Simulation summary

Formula & Space group & Case & Theory & Remark & Result \\
\hline
O₆RhSr₂Ta & I4/m, no. 87 & fluorine dopant on an oxygen site (F(O)), site 8h at 0.22 0.29 0 & r²SCAN with HSE06 band edges & further charges may be stable & emission linewidth at room temperature for hole capture by the 0 charge state 0.59 eV \\
CeRu3B2 & P6/mmm & (10-11) surface & r²SCAN & - & surface energy 2.29 J/m² \\
Sc4IrAu3 & P4/mmm & - & r²SCAN & - & DOS at the Fermi level 0.64 per eV per atom \\
BiGa₂In₈ & C2/m, no. 12 & - & r²SCAN & - & number of electrons in occupied 4p states per Ga atom 1.9; mean energy of the filled gallium 4p states measured from the Fermi level -3.66 eV; number of electrons in occupied 6s states per Bi atom 1.8; mean energy of the filled bismuth 6s states measured from the Fermi level -10.64 eV; number of electrons in occupied 6p states per Bi atom 2.9; mean energy of the filled bismuth 6p states measured from the Fermi level -2.56 eV \\
Bi₃Pd₄SbSr₂ & P4̄m2, no. 115 & - & r²SCAN+rVV10 & - & color coordinate L* 73; a* coordinate in CIELAB color space 14; b* coordinate in CIELAB colour space 17; CIELAB chroma C* 22 \\
gamma''-NbNi₃ & - & +1% uniaxial strain along [110] & r²SCAN & - & wavenumber of the lowest-lying optical phonon at the Brillouin zone centre (negative if imaginary) 181.7 cm⁻¹ \\
AgAu₂NSr₆ & P2₁/c, no. 14 & - & r²SCAN & - & Sr-4d N(EF) per eV per Sr atom 0.54; Ag-4d N(EF) per eV per Ag atom 0.015; Au-5d N(EF) per eV per Au atom 0.027; N-2p N(EF) per eV per N atom 0.20 \\
double perovskite CaMnO₆Ti₂ & P4₂mc, no. 105 & - & r²SCAN+U & - & first-neighbor distance r(Ti–O) 1.87 angstrom; first-neighbor distance r(Mn–O) 2.09 angstrom; first-neighbor distance r(Ca–O) 2.33 angstrom \\
C₁₄H₁₄N₄O₆ & P1̄, no. 2 & +1.2% uniaxial strain along [010] & rVV10 & - & CBM effective mass 4.34 m_e \\
CoGeHf₄ & P4/mcc, no. 124 & - & r²SCAN & - & Vzz at the Hf nucleus 12.2 ×10²¹ V/m²; asymmetry parameter of the electric field gradient at Hf 0.13; magnitude of CQ(Hf) 996 MHz; highest zero-field quadrupole resonance frequency of the Hf nuclei 213 MHz; Vzz at the Co nucleus -1.47 ×10²¹ V/m²; asymmetry parameter of the electric field gradient at Co 0.00 \\
Ba₂Ga₂Pd & C2/m, no. 12 & - & r²SCAN & - & reflectivity at 450 nm 43 %; reflectivity at 550 nm 51 %; reflectivity at 633 nm 56 %; reflectivity at 650 nm 57 % \\
AlBe₂ & P6₃/mmc, no. 194 & - & linear response in r²SCAN & - & electron-phonon coupling constant 0.62 \\
Cd₅S₄Te₂Zn & P1, no. 1 & - & Stillinger-Weber (force field) & - & wavenumber of the lowest-lying optical phonon at the Brillouin zone centre (negative if imaginary) 71.49 cm⁻¹ \\
Al2GeTe & I-42d & electrons & HSE06 + SOC & - & thermopower at room temperature for a doping level of 1e+18 cm⁻³ -478 uV/K; thermopower at room temperature for a doping level of 1e+19 cm⁻³ -283 uV/K; thermopower at room temperature for a doping level of 1e+20 cm⁻³ -115 uV/K; thermopower at room temperature for a doping level of 1e+21 cm⁻³ -33 uV/K \\
tetragonal lanthanum oxide fluoride & - & - & r²SCAN & - & compression modulus 114 GPa \\
Ba₃Dy₂P₄S₁₆ & Pbcn, no. 60 & - & DFT-LDA & - & enthalpy of formation -1.25 eV/atom \\
BaLa2Zn3 & P4/mmm & - & r²SCAN & - & first-neighbor distance r(La–Zn) 3.22 angstrom; first-neighbor distance r(Ba–Zn) 3.55 angstrom \\
Ag₂CuPSe₄ & I4̄2m, no. 121 & - & r²SCAN+rVV10 & - & density 5.65 g/cm^3; E_hull (compound itself excluded from the hull) 64 meV/atom; cohesive energy (E_coh) 3.21 eV/atom \\
Fm3̄m NiO(100)/F4̄3m AlAs(100) interface & - & - & r²SCAN+rVV10 with HSE06 band edges & - & VBO (film − the substrate) -1.59 eV; CBO (film − the substrate) 1.06 eV \\
Br₄MgNa₂ & Cmmm, no. 65 & - & r²SCAN+rVV10 & - & first-neighbor distance r(Mg–Br) 2.68 angstrom; first-neighbor distance r(Na–Br) 2.90 angstrom \\
potassium iododichloride & Pnma, no. 62 & - & an optimally tuned hybrid with spin-orbit coupling & - & computed bandgap 4.71 eV \\
wurtzite ZnO & P63mc & interstitial P, in the growth that favours it most & r²SCAN with HSE06 band edges & further charges may be stable & ΔEf(q = +2) with the Fermi energy at the VBM 0.48 eV; ΔEf(q = +1) with the Fermi energy at the VBM 2.43 eV; ΔEf(q = -1) with the Fermi energy at the VBM 7.58 eV \\
P3̄m1 ZrSe₂(0001)/I4̄2d CuInS₂(101) junction & - & - & r²SCAN+rVV10 & - & work of separation 0.222 J/m²; shortest interatomic distance across the interface 2.46 angstrom; interface dipole 0.0216 eV \\
IrZr₅ & C2/m, no. 12 & - & r²SCAN & - & spectral width of the hyperbolic regime 0.00 eV; avg. Im ε_inter for λ from 800 to 2500 nm 46 \\